According to PET-OMAD-S (machine-learned potential), TlBiS2 (space group #166) has a unit cell volume (hexagonal axes) of 312.6 Å³, a number of formula units Z of 3 and a volume per atom of 26.05 Å³.
According to r2SCAN+U, layered Li2MnO3 (space group C2/m) has a unit cell volume of 197.3 Å³ and a number of formula units Z of 4.
At the BLYP level, HfWO4 (space group Cmmm) shows a unit cell volume of 150.2 Å³ and a number of atoms in the cell of 12.
According to PBEsol, MnNiGe (space group #216) has a unit cell volume of 165.0 Å³ and a number of formula units Z of 4.
At the r2SCAN level, Ta2VIr3Rh3Co3 (space group #2) shows a unit cell volume of 160.8 Å³ and a number of formula units Z of 1.
At the r2SCAN level, Pb2ZrO4 (space group I4/mmm) shows a unit cell volume of 220.5 Å³, a number of atoms in the cell of 14 and a volume per atom of 15.75 Å³.
At the r2SCAN level, MoIrPt2 (space group #12) shows a unit cell volume of 718.1 Å³ and a number of formula units Z of 12.
At the PBEsol level, TlZr3Se4 (space group #187) shows a unit cell volume of 182.8 Å³ and a number of atoms in the cell of 8.
According to MACE-MPA-0 (machine-learned potential), InGaAl2Sb4 (space group Pm) has a unit cell volume (8 atoms) of 250.8 Å³.
According to EAM (force field), FeNi (space group #221) has a unit cell volume (2 atoms) of 23.13 Å³.
According to HSE06, Nb3V2Cr (space group P2/m) has a unit cell volume of 91.52 Å³ and a number of atoms in the cell of 6.
At the r2SCAN level, PdCu5Zn4 (space group #12) shows a unit cell volume (Z = 2) of 252.2 Å³ and a volume per atom of 12.61 Å³.
At the PBEsol level, RhPt (space group #221) shows a unit cell volume (2 atoms) of 29.11 Å³ and a volume per atom of 14.56 Å³.
According to GFN1-xTB (tight binding), ordered Si0.5Ge0.5 (space group #156) has a unit cell volume of 139.0 Å³, a number of atoms in the cell of 6 and a volume per atom of 23.17 Å³.
According to r2SCAN, HfSnO4 (space group #141) has a unit cell volume (Z = 4) of 309.7 Å³.
According to SevenNet-0 (machine-learned potential), Y5AsSb4 (space group #139) has a unit cell volume of 580.9 Å³ and a number of formula units Z of 2.
According to r2SCAN, Cd5Hg2S6Se (space group #160) has a unit cell volume (hexagonal axes, 42 atoms) of 1097 Å³ and a volume per atom of 26.13 Å³.
According to r2SCAN, Sc4WMn5 (space group P4/mmm) (remark: doubtful) has a unit cell volume of 181.7 Å³ and a number of atoms in the cell of 10.
At the r2SCAN level, MgAl6SiC4O4 (space group #156) shows a unit cell volume of 177.8 Å³ and a number of atoms in the cell of 16.
According to PBE, Au (space group #225) has a unit cell volume (4 atoms) of 71.79 Å³.
At the r2SCAN level, HoAgSe2 (space group #19) shows a unit cell volume (16 atoms) of 392.8 Å³.
According to PBEsol, Ni3In2Se2 shandite has a unit cell volume (hexagonal axes, Z = 3) of 348.2 Å³.
At the r2SCAN level, Cr3Te2S2 (space group #12) shows a unit cell volume (14 atoms) of 301.7 Å³.
At the HSE06 level, GaB2NAs2 (space group #156) shows a unit cell volume (Z = 1) of 78.10 Å³.